First-principles data

HfSr2Te4 (Pbam, #55) / PBEsol / cell volume: 470.3 Å³ / number of atoms in the cell: 14 / volume per atom: 33.60 Å³
K2AcScSe4 (P2/m) / MACE-MPA-0 (machine-learned potential) / cell volume: 248.9 Å³ / number of atoms in the cell: 8
CoScB4 (Pbam, #55) / r²SCAN / cell volume: 205.4 Å³ / number of formula units Z: 4 / volume per atom: 8.560 Å³
ZnGeSbAs (I212121, #24) / vdW-DF3-opt2 / cell volume: 411.7 Å³ / number of formula units Z: 4
Ge7C (Pmm2, #25) / HSE06 / cell volume (Z = 1): 158.0 Å³
Sc4C2SBr (P-6m2, #187) / r²SCAN / cell volume (Z = 1): 129.4 Å³
AgLaW2Se8 (I-4) / PET-OMat-S (machine-learned potential) / cell volume (24 atoms): 664.8 Å³ / volume per atom: 27.70 Å³
PbSnPBi (R3m, #160) / LDA / cell volume (hexagonal axes, 12 atoms): 385.1 Å³
CrAlY2O6 (P21/c, #14) / r²SCAN+U / cell volume (20 atoms): 211.8 Å³
BiAg5S4Cl2 (Amm2, #38) / PBEsol / cell volume: 538.1 Å³ / number of atoms in the cell: 24
ordered Sn0.5Ge0.25Si0.25O2 (Cmm2, #35) / PBEsol / cell volume (24 atoms): 248.0 Å³
HfSn3S3Se5 (P3m1) / MACE-MPA-0+D3(BJ) (machine-learned potential) / cell volume (12 atoms): 291.1 Å³
Mn2V (I4/mmm, #139) / PBEsol / cell volume: 66.60 Å³ / number of formula units Z: 2
MgXe2F12B2 (Fdd2, #43) / r²SCAN+rVV10 / cell volume (136 atoms): 2149 Å³
FeSi-type cobalt monosilicide / PBEsol / cell volume: 84.39 Å³ / number of atoms in the cell: 8
Au3PdN (Pm-3m, #221) / HSE12s+SOC / cell volume: 77.02 Å³ / number of atoms in the cell: 5 / volume per atom: 15.40 Å³
Ti2CO (R-3m, #166) / PBEsol / cell volume (hexagonal axes, Z = 3): 117.8 Å³
AlBe2Co (Fm-3m, #225) / r²SCAN / cell volume: 155.4 Å³ / number of formula units Z: 4
AgBiPI (R3m) / PBE+D3(BJ) / cell volume (hexagonal axes): 312.4 Å³ / number of formula units Z: 3 / volume per atom: 26.03 Å³
rhombohedral Bi2Te3 (R-3m) / r²SCAN+D3(BJ) / cell volume (hexagonal axes, Z = 3): 524.4 Å³ / volume per atom: 34.96 Å³
SnSb7 (R3m, #160) / PBE / cell volume (hexagonal axes): 759.0 Å³ / number of atoms in the cell: 24 / volume per atom: 31.63 Å³
Ge2Bi2Te5 (R3m) / LDA / cell volume (hexagonal axes, Z = 3): 817.0 Å³
InNi2Au (I-4m2, #119) / HSE06 / cell volume (Z = 2): 115.8 Å³
ZrSi5C3Ge3 (P3m1, #156) / PBEsol / cell volume: 175.1 Å³ / number of formula units Z: 1 / volume per atom: 14.59 Å³
RbCsTe (P-62m, #189) / HSEsol / cell volume (9 atoms): 424.8 Å³
GaIn (Fd-3m, #227) / PET-OMAD-S (machine-learned potential) / cell volume: 354.0 Å³ / number of formula units Z: 8
SnCd3S4 (Pm) / HSE06 / cell volume (Z = 1): 212.5 Å³
Ag3Hg2In3Te6Se2 (P1) / HSE06 / cell volume (Z = 1): 526.9 Å³
Al4GaPd3Sr2 (P-4m2, #115) / r²SCAN / cell volume (Z = 1): 202.9 Å³
ordered In0.5Al0.5Te (Cm, #8) / PBEsol / cell volume: 475.4 Å³ / number of atoms in the cell: 16 / volume per atom: 29.71 Å³
scheelite-type potassium tetraoxotechnetate(VII) (I41/a, #88) / LDA / cell volume: 367.4 Å³ / number of formula units Z: 4
Ba2Co2O5 (I4/mmm) / r²SCAN+U / cell volume (18 atoms): 256.3 Å³ / volume per atom: 14.24 Å³